{"compound": "Mn23C6", "space_group": "Fm-3m", "system": "substitutional oxygen impurity at the carbon site (O_{C}), substituted fraction x = 1/6", "method": "GAM", "remark": "doubtful: it includes the strain energy of another functional's geometry", "substitutional energy [eV]": -0.1}
{"compound": "T′-La2CuO4", "system": "substitutional selenium impurity at the oxygen site (Se_{O}) (4-fold site), substituted fraction x = 1/20", "method": "DFT-HSE06", "substitutional energy [eV]": 5.7}
{"compound": "ZrTi2N", "space_group": "Cmmm", "system": "substitutional hafnium impurity at the titanium site (Hf_{Ti}), substituted fraction x = 1/18", "method": "DFT-r2SCAN", "substitutional energy [eV]": 0.3}
{"compound": "scheelite-type SrMoO4", "system": "substitutional potassium impurity at the strontium site (K_{Sr}), substituted fraction x = 1/8", "method": "DFT (LDA)", "remark": "doubtful: it includes the strain energy of another functional's geometry", "substitutional energy [eV]": 5.6}
{"compound": "huntite (CaMg3C4O12)", "system": "substitutional phosphorus impurity at the oxygen site (P_{O}) (site 2 of 3), substituted fraction x = 1/24", "method": "DFT (LDA)", "remark": "doubtful: it includes the strain energy of another functional's geometry", "substitutional energy [eV]": 7.6}
{"compound": "Cu3AsS4", "space_group": "P-43m", "system": "substitutional gold impurity at the arsenic site (Au_{As}), substituted fraction x = 1/4", "method": "DFT-HSE06", "substitutional energy [eV]": 2.4}
{"compound": "Zr3NbC2N2", "space_group": "P-6m2", "system": "substitutional tungsten impurity at the niobium site (W_{Nb}), substituted fraction x = 1/4", "method": "DFT-r2SCAN", "substitutional energy [eV]": 1.1}
{"compound": "CdGeP2 chalcopyrite", "system": "substitutional silicon impurity at the phosphorus site (Si_{P}), substituted fraction x = 1/16", "method": "r²SCAN+rVV10", "substitutional energy [eV]": 1.6}
{"compound": "PdF3", "space_group": "P321", "system": "substitutional copper impurity at the palladium site (Cu_{Pd}) (site 1 of 2), substituted fraction x = 1/9", "method": "DFT-PBEsol", "substitutional energy [eV]": -1.1}
{"compound": "Ni2B", "space_group": "I4/mcm", "system": "substitutional sodium impurity at the nickel site (Na_{Ni}), substituted fraction x = 1/16", "method": "r²SCAN+rVV10", "substitutional energy [eV]": 2.9}
{"compound": "Cd5ZnS2Te4", "space_group": "P1", "system": "substitutional phosphorus impurity at the tellurium site (P_{Te}) (site 3 of 4), substituted fraction x = 1/8", "method": "r²SCAN+rVV10+SOC", "remark": "doubtful: it includes the strain energy of another functional's geometry", "substitutional energy [eV]": 1.4}
{"compound": "TaB2", "space_group": "P-3m1", "system": "Rh substituting for Ta, 1 in 18", "method": "MACE-MPA-0 (machine-learned potential)", "substitutional energy [eV]": 2.0}